First-principles data

Compound & Symmetry & Functional & Result \\
\hline
monoclinic Pt2As & C2/m, #12 & DFT (r2SCAN) & Fermi-level DOS projected onto Pt 5d orbitals (per eV per Pt atom) 0.38; Fermi-level DOS projected onto As 4s orbitals (per eV per As atom) 0.093; Fermi-level DOS projected onto As 4p orbitals (per eV per As atom) 0.32 \\
monoclinic Pb2MnAlO8B2 & P21/c, #14 & r2SCAN+U & hole effective mass at 10° from the normal to the bc plane 0.87 m_e; hole effective mass along b 2.9 m_e; hole effective mass at 10 degrees from the crystallographic c direction 11 m_e \\